BaCuP in P6₃/mmc, no. 194; r²SCAN+rVV10; magnetic moment per formula unit 0.00 μB
LuBi₃O₄Se₂ in Cm, no. 8; r²SCAN+rVV10; net moment 0.00 μB/formula unit
LiMg₃HgAuAl₂O₈ in P2/m, no. 10; r²SCAN+rVV10; magnetic moment per formula unit 0.00 μB
KCr3F10 in Fdd2; PBE+U (remark: another spin order may be lower); magnetic moment per formula unit 3.00 μB
Li₃Mg₃As₂P in P3m1, no. 156; DFT (r2SCAN); magnetic moment per formula unit 0.00 μB
CaNiZn in P6̄2m, no. 189; DFT (r2SCAN); total spin moment per formula unit 0.00 μB
Ba₂PdGeSi₂ in Fmmm, no. 69; r²SCAN+rVV10; net moment per formula unit 0.00 μB
Co₂Ag₃Al₃ in Cm, no. 8; hybrid DFT (HSE06) (remark: another spin order may be lower); total spin moment 3.14 μB per formula unit
Fe₂Rh₃Cu in P3̄m1, no. 164; DFT (r2SCAN); total spin moment 9.34 μB/formula unit
Mg₂Ti₂Se₅ in C2/m, no. 12; r²SCAN+rVV10; magnetic moment per formula unit 0.05 μB
RhPt3 in I4/mmm; OFR2; magnetic moment 0.00 μB/formula unit
KAgTe in Pnma, no. 62; r²SCAN+rVV10; magnetic moment 0.00 μB/formula unit
PrMnSi in P4/nmm, no. 129; DFT (PBEsol) (remark: other calculations of this phase find no net moment); net magnetic moment 3.90 μB/formula unit
K2VCS in P-6m2; DFT (PBE) (remark: another spin order may be lower); total spin moment 1.58 μB/formula unit
KAu₃S₂ in P3̄m1, no. 164; r²SCANh; net moment per formula unit 0.00 μB
Cr₂ReO₆ in P3̄1m, no. 162; DFT (r2SCAN); net moment per formula unit 1.00 μB
Zr₂TaC₃ in I4/mmm, no. 139; DFT (r2SCAN); net moment 0.00 μB per formula unit
Ir₄Pt₂Al₃Co₃ in I4/mmm, no. 139; DFT (r2SCAN) (remark: doubtful: it relaxed to a cell whose proportions differ from the given one's by over 8%; another spin order may be lower); magnetic moment 7.65 μB per formula unit
FeAg₆Cu₂ in Fmmm, no. 69; DFT (PBEsol) (remark: another spin order may be lower); net moment per formula unit 2.91 μB
MnRuBr₆ in C2/m, no. 12; rev-vdW-DF2 (remark: another spin order may be lower); net moment per formula unit 5.58 μB
Cs₄Ba₃Mg₁₀P₁₀ in Amm2, no. 38; LAK; total magnetic moment per formula unit 0.00 μB
CsTl3Br4 in Pm-3m; r²SCAN+rVV10; magnetic moment 0.00 μB/formula unit
PbNpF₆ in Fm3̄m, no. 225; DFT (r2SCAN); net moment 3.00 μB per formula unit
perovskite strontium ferrate(IV); DFT (r2SCAN); net moment 4.0 μB per formula unit
Ti₂Co₄CdSn in R3̄m, no. 166; DFT (PBEsol); magnetic moment 2.07 μB/formula unit
Y₁₈FeMo₅O₃₆ in P3̄, no. 147; r²SCAN+U (remark: the magnetic order is undecided); magnetic moment 4.00 μB per formula unit
diamminecadmium chloride in C2/m, no. 12; r²SCAN+D4; total magnetic moment 0.00 μB/formula unit
copper cadmium tin sulfide in Pmn2₁, no. 31; DFT (r2SCAN); total spin moment 0.00 μB/formula unit
SrCo₃(P₂O₇)₂ in P2₁/c, no. 14; r²SCAN+U; total spin moment 0.00 μB per formula unit
Zr₂Te₄O₁₁Br₂ in P1̄, no. 2; r²SCAN+rVV10; net moment 0.00 μB/formula unit
Ce₂In in P6₃/mmc, no. 194; hybrid DFT (HSE06); net moment 2.97 μB per formula unit
ScIn₃O₆ in P1̄, no. 2; DFT (r2SCAN); magnetic moment 0.00 μB per formula unit